Computed values

Compound	Space group	Case	Functional	Remark	Result
MgHgS2	Cm	-	PET-OMAD-S (machine-learned potential)	-	lowest optical phonon at the zone centre (negative if imaginary) 46.80 cm⁻¹; mean linear thermal expansion coefficient at 300 K 16.84 10⁻⁶/K; mean Grüneisen parameter at 300 K 1.380; heat capacity at constant pressure at 300 K 93.44 J/(mol K); entropy at 298.15 K 140.48 J/(mol K)
CuNiZrSc	F-43m	-	r²SCAN	-	energy above hull 74 meV/atom; cohesive energy 4.85 eV/atom; states at Fermi level 0.74 per eV per atom; unenhanced Sommerfeld coefficient 6.96 mJ/(mol K²); density 6.49 g/cm³
Pd8B2Sb	C2/m	-	r²SCAN	-	energy above hull 91 meV/atom; cohesive energy 4.58 eV/atom; states at Fermi level 0.36 per eV per atom; unenhanced Sommerfeld coefficient 9.2 mJ/(mol K²); density 10.73 g/cm³; formation energy with spin-orbit coupling -0.234 eV/atom
LaZnSn	P63/mmc	-	r²SCAN	-	energy above hull 0.0 meV/atom; cohesive energy 3.66 eV/atom; states at Fermi level 0.15 per eV per atom; unenhanced Sommerfeld coefficient 1.05 mJ/(mol K²); density 6.80 g/cm³; formation energy with spin-orbit coupling -0.772 eV/atom
InPt2Y6	Immm	-	r²SCAN	-	energy above hull 22 meV/atom; cohesive energy 5.09 eV/atom; states at Fermi level 0.74 per eV per atom; unenhanced Sommerfeld coefficient 15.75 mJ/(mol K²); density 7.11 g/cm³; formation energy with spin-orbit coupling -0.816 eV/atom
Nb2CaO4	Pbcm	-	harmonic phonons in HSE06 (as a correction to r2SCAN's)	-	vibrational entropy at 298 K by HSE06 107.1 J/(mol K); harmonic heat capacity at 298 K by HSE06 128.8 J/(mol K); ratio of the lowest phonon gap's upper edge to its lower (1 if there is no gap) by HSE06 1.09; highest phonon at Γ without the LO shift by HSE06 727 cm⁻¹; most imaginary phonon (negative, or 0 if there is none) by HSE06 0 cm⁻¹; lowest optical phonon at Γ (negative if imaginary) by HSE06 47 cm⁻¹
InNi2Gd2	Cmmm	-	r²SCAN	-	energy above hull 0.0 meV/atom; cohesive energy 4.43 eV/atom; states at Fermi level 0.60 per eV per atom; unenhanced Sommerfeld coefficient 7.05 mJ/(mol K²); density 8.77 g/cm³
GaIrFeTi	F-43m	(110)-oriented surface, 4.2 Å thick	PBEsol+DMFT	-	electronic heat capacity coefficient γ 27.092 mJ/(mol K²)
CaCo2AsP	I4mm	-	PBEsol+DMFT	-	electronic heat capacity coefficient γ 25.460 mJ/(mol K²)
W2Al3Ge	P1	-	r²SCAN	-	energy above hull 48 meV/atom; cohesive energy 5.19 eV/atom; states at Fermi level 0.23 per eV per atom; unenhanced Sommerfeld coefficient 3.18 mJ/(mol K²); density 9.61 g/cm³; formation energy with spin-orbit coupling -0.078 eV/atom
Sr3Co2RuO9	P1	-	r2SCAN+U	-	energy above hull 26 meV/atom; states at Fermi level 0.39 per eV per atom; unenhanced Sommerfeld coefficient 13.8 mJ/(mol K²); density 5.80 g/cm³
Ag9Pd3Ba	C2/m	-	r²SCAN	-	energy above hull 29 meV/atom; cohesive energy 3.24 eV/atom; states at Fermi level 0.29 per eV per atom; unenhanced Sommerfeld coefficient 8.7 mJ/(mol K²); density 9.60 g/cm³
InAgTi	C2/m	(100)-oriented surface, 14.3 Å thick	PBEsol+DMFT	-	electronic heat capacity coefficient γ 14.304 mJ/(mol K²)
Zn3FeNb2	R-3m	-	PBEsol+DMFT	-	electronic heat capacity coefficient γ 28.500 mJ/(mol K²)
amorphous Si0.76Ba0.14Al0.1O1.408N0.268	-	-	r2SCAN+rVV10	a learned potential made the glass	vibrational entropy at 300 K 1.85 k_B per atom; zero-point energy 98.2 meV/atom
PtRu2V	P4/mmm	-	r²SCAN	-	energy above hull 18 meV/atom; cohesive energy 6.06 eV/atom; states at Fermi level 0.78 per eV per atom; unenhanced Sommerfeld coefficient 7.40 mJ/(mol K²); density 13.54 g/cm³; formation energy with spin-orbit coupling -0.323 eV/atom
Ru6MgAs4	P-6m2	-	r²SCAN	-	energy above hull 63 meV/atom; cohesive energy 4.90 eV/atom; states at Fermi level 0.43 per eV per atom; unenhanced Sommerfeld coefficient 11.2 mJ/(mol K²); density 9.36 g/cm³
Au2AgPtCa4	R-3m	-	r²SCAN	-	energy above hull 39 meV/atom; cohesive energy 3.69 eV/atom; states at Fermi level 0.69 per eV per atom; unenhanced Sommerfeld coefficient 12.96 mJ/(mol K²); density 7.71 g/cm³; formation energy with spin-orbit coupling -0.711 eV/atom
Tl4WF6	P4/mnc	-	r2SCAN+U	-	energy above hull 170 meV/atom; states at Fermi level 0.23 per eV per atom; unenhanced Sommerfeld coefficient 6.1 mJ/(mol K²); density 7.50 g/cm³; states at Fermi level with spin-orbit coupling 0.25 per eV per atom
LiMn4N4	I4/m	-	r²SCAN	-	energy above hull 90 meV/atom; cohesive energy 4.25 eV/atom; states at Fermi level 0.34 per eV per atom; unenhanced Sommerfeld coefficient 7.29 mJ/(mol K²); density 5.00 g/cm³
AsTe3	Cmmm	-	r2SCAN+rVV10	-	energy above hull 112 meV/atom; cohesive energy 2.54 eV/atom; states at Fermi level 0.53 per eV per atom; unenhanced Sommerfeld coefficient 5.00 mJ/(mol K²); density 6.66 g/cm³; formation energy with spin-orbit coupling 0.106 eV/atom
Zn3Ag2Ba	Cmcm	-	r²SCAN	-	energy above hull 34 meV/atom; cohesive energy 2.23 eV/atom; states at Fermi level 0.46 per eV per atom; unenhanced Sommerfeld coefficient 6.54 mJ/(mol K²); density 7.08 g/cm³
RuNa4H6	R-3c	-	r²SCAN	-	isochoric heat capacity (50 K) 38 J/(mol K); isochoric heat capacity (100 K) 84 J/(mol K); isochoric heat capacity (200 K) 126 J/(mol K); isochoric heat capacity (298 K) 160 J/(mol K); isochoric heat capacity (600 K) 219 J/(mol K); isochoric heat capacity (1000 K) 249 J/(mol K)
Al3Ga4AgBa2	P-4m2	-	r²SCAN	-	energy above hull 35 meV/atom; cohesive energy 3.30 eV/atom; states at Fermi level 0.35 per eV per atom; unenhanced Sommerfeld coefficient 8.2 mJ/(mol K²); density 5.39 g/cm³